TlLa(SO4)2 in R-3m / r²SCAN / volume of the conventional unit cell (hexagonal axes, 36 atoms) 518.4 Å³
NdNi4Cu in Cmmm / r²SCAN / volume of the unit cell (12 atoms) 167.0 Å³
Al2NP in P3m1, No. 156 / r²SCAN / volume of the conventional unit cell 59.76 Å³ / number of formula units Z 1 / volume per atom 14.94 Å³
YbCo6Ge6 in P6/mmm, No. 191 / r²SCAN / conventional cell volume (13 atoms) 171.5 Å³